Within r2SCAN+rVV10, amorphous In$_{26.4}$Si$_{11.3}$O$_{62.3}$ (remark: a learned potential made the glass) is found to have a vibrational entropy at 300 K of 2.39 k_B per atom and a zero-point energy of 74.7 meV/atom. amorphous B75N15Si10 at 2.356 g/cm³ was studied in r2SCAN+rVV10 (remark: a learned potential made the glass), where its vibrational entropy at 300 K equals 1.061 k_B per atom and its zero-point energy equals 116 meV/atom.